Calculated properties

| Formula | Space group | System | Theory | Remark | Result |
|---|---|---|---|---|---|
| Nb2FeNi3 | P6_3/mmc | neutral Fe monovacancy, Fe-rich | r²SCAN | - | formation energy before relaxation 2.34 eV; variation of the total magnetic moment -6.5 μB |
| Hf2ZrTaN4 | Pmm2 | - | LDA | doubtful: it includes the strain energy of another functional's geometry | heat of formation -1.94 eV per atom |
| RbNp2F8 | C2/m | 237Np Mössbauer parameters | r²SCAN | - | isomeric shift of Np referred to NpAl2 15 mm/s |
| NbRh4In3 | I4/mmm | - | r²SCAN | - | imaginary part of the interband dielectric function at 0.5 eV 44; imaginary part of the interband dielectric function at 0.75 eV 38; imaginary part of the interband dielectric function at 1 eV 29; imaginary part of the interband dielectric function at 1.25 eV 25; imaginary part of the interband dielectric function at 1.5 eV 25; imaginary part of the interband dielectric function at 2 eV 30 |
| BiNF3 | C2/c | - | r2SCAN+rVV10 | - | vibrational contribution to the free energy at 50 K 50 meV atom⁻¹; vibrational contribution to the free energy at 100 K 45 meV atom⁻¹; vibrational contribution to the free energy at 200 K 26 meV atom⁻¹; vibrational contribution to the free energy at 298 K -3 meV atom⁻¹; vibrational contribution to the free energy at 600 K -133 meV atom⁻¹; vibrational contribution to the free energy at 1000 K -362 meV atom⁻¹ |
| Ba3Sn2O7 | I4/mmm | 600 K | r²SCAN | - | 3rd-order/2nd-order force ratio in percent for thermal displacements with classical statistics 22; % of heat-carrying phonon scattering from 4ph processes 15; percent of lattice heat conduction due to interband phonon tunneling 15 |
| Ta5Si3(101) on a TiGa3(112) substrate, coincidence cell 2 | - | - | r2SCAN+rVV10 | - | work of interfacial separation 3.52 J/m2; closest atomic contact across the interface 2.55 angstrom; Φ(Ta5Si3) − Φ(TiGa3) -0.234 eV |
| Ba3Te2O9 | P6_3/mmc | CB electrons | r2SCAN+SOC | - | maximum power factor divided by relaxation time at 600 K 7.8 ×10¹⁰ W/(m K² s); maximum power factor divided by relaxation time at 900 K 12 ×10¹⁰ W/(m K² s) |
| Cs2CeHoSe4 | P-3m1 | - | r2SCAN+rVV10 | - | volume 33.1 Å³/atom |
| SrSn3Te4 | P4/mmm | - | r2SCAN+rVV10 | has imaginary modes; without LO-TO splitting | highest Γ-point phonon frequency 157 cm-1 |
| Ni8Si2B | C2/m | - | r²SCAN | - | N(EF) 0.59 per eV per atom |
| ordered Ba1.5Sr1.5SbN | P6_3/mmc | Sb monovacancy, site 2a: 0 0 0 | HSE06 | further charges may be stable | (+/2+) charge transition level above the VBM 0.61 eV; (+/2+) charge transition level below the CBM 0.73 eV; (0/+) charge transition level above the VBM 1.34 eV; (0/+) charge transition level below the CBM 0.00 eV |
| Mg3CdZn2Te6 | Cm | - | HSE06 | - | calculated band gap 2.28 eV |
| ZnIn2Sn | P4/mmm | - | r²SCAN | - | N_3d(EF) of Zn in states/(eV·Zn atom) 0.007; N_5s(EF) of In in states/(eV·In atom) 0.14; N_5p(EF) of In in states/(eV·In atom) 0.26; N_5s(EF) of Sn in states/(eV·Sn atom) 0.079; N_5p(EF) of Sn in states/(eV·Sn atom) 0.49 |
| Fe2Ga2S5 | P-3m1 | - | r²SCAN | not the ground state | highest spin magnetic moment among all atomic sites 3.562 μB |
| Ni2MnSnO6 | R3 | - | r2SCAN+U | - | n-type DOS effective mass 3.6 m0; NC (300 K) 1.7e+20 cm⁻³; splitting between the lowest CB and the next like-spin CB 0.55 eV; absolute energy difference between the majority- and minority-spin conduction band edges 0.98 eV; hole effective mass mp* 5.4 m0; density of states effective mass of holes 11 m0 |
| MgZn2CdS2Se2 | Pm | - | HSE06 | - | a-axis length 7.052 angstrom; cell parameter along the b axis 4.045 angstrom; lattice parameter c 7.050 angstrom; density ρ 4.304 g/cm3; mean distance to the closest neighbouring atom 2.427 angstrom; conventional unit-cell parameter β 110.1 deg |
| Ni9Al3C | P4/mmm | - | r²SCAN | - | occupation n_3d per Ni atom 8.8; band center ε_3d − EF of occupied Ni states -2.26 eV; occupation n_3p per Al atom 2.4; band center ε_3p − EF of occupied Al states -4.41 eV; occupation n_2p per C atom 3.5; band center ε_2p − EF of occupied C states -6.64 eV |
| AlN | - | H in an interstitial position complexed with Ge on the Al site | HSE06 | - | binding energy Eb for Fermi energy at the valence band edge (isolated defects minus complex) -0.51 eV; binding energy Eb for Fermi energy at mid-gap (isolated defects minus complex) -0.30 eV; binding energy Eb for Fermi energy at the conduction band edge (isolated defects minus complex) -0.11 eV; binding energy Eb for neutral pair from neutral constituents (isolated defects minus complex) 3.41 eV |
| CuAgZnGa | P4mm | - | r²SCAN | - | occupation n_4s per Ga atom 1.2; band center ε_4s − EF of occupied Ga states -6.88 eV; occupation n_4p per Ga atom 2.6; band center ε_4p − EF of occupied Ga states -4.28 eV |
| Pt3PdSe8 | R-3m | freestanding sheet, 1L | rev-vdW-DF2 | - | cleaving energy 0.34 J/m2 |
| ZrAg4 | Pnma | - | r²SCAN | - | resistivity × MFP, worst axis 24.2 ×10⁻¹⁶ Ω m² |
| C4H12ORe | C2/c | - | r2SCAN+rVV10 | - | magnitude of CQ(O) 0.526 MHz; highest-frequency O NQR line 0.158 MHz |
| SrNi2P2(100) surface | I4/mmm | 11.7 Å thick layer | HSE06 | - | DOS within ~0.2 eV of EF 0.427 states/eV per atom |